| Crystal | Space group | System | Method | Remark | Result |
|---|---|---|---|---|---|
| Li3Mg3In2 | #160 | - | DFT-r2SCAN | - | reflectance (450 nm) 76 %; reflectance (550 nm) 71 %; reflectance (633 nm) 60 %; reflectance (650 nm) 58 % |
| PbHg4Se5 | #44 | - | DFT-r2SCAN | without LO-TO splitting | highest zone-center phonon frequency 169 cm⁻¹ |
| CaTi2SnO6 | Amm2 | (031) surface | DFT-PBEsol | - | surface energy 0.97 J/m² |
| PbS (100)/InGaO3 (11-20) heterostructure | - | - | r2SCAN+rVV10 with HSE06 band edges | - | valence offset (film less substrate) 2.61 eV |